DFT results

We ran r2SCAN on Sr3Zn2Al3 (Cmcm) and found that its imaginary part of the interband dielectric function at 0.5 eV is 42, its imaginary part of the interband dielectric function at 0.75 eV is 36, its imaginary part of the interband dielectric function at 1 eV is 26, its imaginary part of the interband dielectric function at 1.25 eV is 23, its imaginary part of the interband dielectric function at 1.5 eV is 20 and its imaginary part of the interband dielectric function at 2 eV is 17. We ran r2SCAN+rVV10 with HSE06 band edges on a F-on-S substitution in Cs2Ni3S4 (P6_3/mmc) (Wyckoff position 4f (1/3, 2/3, 0.65)) and found that its trap level Et − Ev (+1/0) is 0.82 eV, its trap depth Ec − Et (+1/0) is 1.56 eV, its trap level Et − Ev (0/-1) is 1.97 eV and its trap depth Ec − Et (0/-1) is 0.41 eV.